| Crystal | Symmetry | System | Theory | Result |
|---|---|---|---|---|
| orthorhombic Al2 Au1 Sr1 | Cmcm | - | r²SCAN | interband imaginary permittivity ε″ at 0.5 eV 54; interband imaginary permittivity ε″ at 0.75 eV 29; interband imaginary permittivity ε″ at 1 eV 22; interband imaginary permittivity ε″ at 1.25 eV 21; interband imaginary permittivity ε″ at 1.5 eV 18; interband imaginary permittivity ε″ at 2 eV 13 |
| YCoTeO6 | P-31c | at 600 K | r2SCAN+U | percentage ratio of third-order to harmonic forces under classical thermal sampling 18; four-phonon share of heat-carrying phonon scattering in per cent 5; 100 × κ_C/(κ_P + κ_C) 6 |